| Crystal | Space group | Theory | Remark | Energy of mixing from ScGe2SbSe5 and ScGe2SbS5 in the Cm structure [meV/atom] |
|---|---|---|---|---|
| ScGe2SbSe2S3 | Cm | r²SCAN | doubtful: the cell and its end members may not have kept one structure | 4.105 |